First-principles data

HSE06 predicts that an oxygen vacancy defect in rhombohedral DyOF (remark: further charges may be stable; 4f levels left out) has a double acceptor level (-/2-) above Ev of 6.17 eV and a double acceptor level (-/2-) below Ec of 0.49 eV.
HSE06 predicts that Nd on Cd's site in Cd4OS3 (Pmn21) (site 4b at 0.23 0.68 0.0) (remark: 4f levels left out) has a donor level (+/0) above Ev of 1.75 eV and a donor level (+/0) below Ec of 0.02 eV.